First-principles data

1. BaPt2As2 (P4/nmm), u: 8.5, j: 0.93, double counting: fixed, bands: r2scan, kelvin: 600: r2SCAN+DMFT at 600 K with U = 8.5 eV, J = 0.93 eV and a fixed double counting, paramagnetic paramagnet's gap by DMFT 0.0 eV, mass enhancement by DMFT 1.08, electronic heat capacity coefficient γ by DMFT, per formula unit 6.9 mJ/(mol K²), paramagnet's largest lasting local moment along one axis by DMFT 0.05 μB, largest instantaneous local moment along one axis by DMFT 0.92 μB
2. FeCo₄Al (C2/m): PBEsol+DMFT at 600 K with a fixed double counting, paramagnetic paramagnet's gap by DMFT 0.0 eV, largest instantaneous local moment along one axis by DMFT 2.65 μB, paramagnet's largest lasting local moment along one axis by DMFT 2.37 μB